At the r²SCAN+rVV10 level, La₆PS₅ (C2/m) shows an energy above hull of 0.0 meV/atom, a cohesive energy of 6.08 eV/atom, a states at Fermi level of 0.47 per eV per atom, an unenhanced Sommerfeld coefficient of 13.3 mJ/(mol K²) and a density of 5.53 g/cm³. At the DFT (r2SCAN) level, TiNbPdZn (P4mm) shows an energy above hull of 81 meV/atom, a cohesive energy of 4.48 eV/atom, a states at Fermi level of 0.75 per eV per atom, an unenhanced Sommerfeld coefficient of 7.12 mJ/(mol K²) and a density of 8.21 g/cm³. At the r²SCAN+rVV10 level, 3R-Ta₂CS₂ (R3̄m) shows an energy above hull of 16 meV/atom, a cohesive energy of 7.19 eV/atom, a states at Fermi level of 0.28 per eV per atom, an unenhanced Sommerfeld coefficient of 3.25 mJ/(mol K²), a density of 9.09 g/cm³ and a formation energy with spin-orbit coupling of -1.074 eV/atom. According to DFT (r2SCAN), TiRhGe (P6̄2m) has an energy above hull of 22 meV/atom, a cohesive energy of 5.48 eV/atom, a states at Fermi level of 0.83 per eV per atom, an unenhanced Sommerfeld coefficient of 5.88 mJ/(mol K²) and a density of 8.21 g/cm³. At the DFT (r2SCAN) level, GdMg2Ag (Fm-3m) shows an energy above hull of 134 meV/atom, a cohesive energy of 2.64 eV/atom, a states at Fermi level of 0.39 per eV per atom, an unenhanced Sommerfeld coefficient of 3.68 mJ/(mol K²) and a density of 5.92 g/cm³. At the DFT (r2SCAN) level, SrMg3Pt2 (C2/m) shows an energy above hull of 37 meV/atom, a cohesive energy of 3.78 eV/atom, a states at Fermi level of 0.38 per eV per atom, an unenhanced Sommerfeld coefficient of 5.34 mJ/(mol K²), a density of 7.04 g/cm³ and a formation energy with spin-orbit coupling of -0.701 eV/atom. According to DFT (r2SCAN), Ti₂V₅Mo₂ (C2/m) has an energy above hull of 39 meV/atom, a cohesive energy of 4.92 eV/atom, a states at Fermi level of 1.04 per eV per atom, an unenhanced Sommerfeld coefficient of 22.05 mJ/(mol K²) and a density of 6.74 g/cm³. According to r²SCAN+rVV10, Tl₂CuSnCl₆ (Fm3̄m) has an energy above hull of 65 meV/atom, a cohesive energy of 3.13 eV/atom, a states at Fermi level of 0.12 per eV per atom, an unenhanced Sommerfeld coefficient of 2.8 mJ/(mol K²), a density of 5.22 g/cm³ and a formation energy with spin-orbit coupling of -1.071 eV/atom.